First-principles data

HgZnSi2P4 (I-4) was studied in r2SCAN, where its cell volume (16 atoms) equals 320.0 Å³.
ThPdAs (P6_3/mmc) was studied in r2SCAN, where its cell volume (6 atoms) equals 129.7 Å³.
hexagonal TaB2 was studied in LDA, where its cell volume (Z = 1) equals 26.60 Å³.
Mo4C (P4/nmm) was studied in r2SCAN, where its cell volume (10 atoms) equals 135.4 Å³ and its volume per atom equals 13.54 Å³.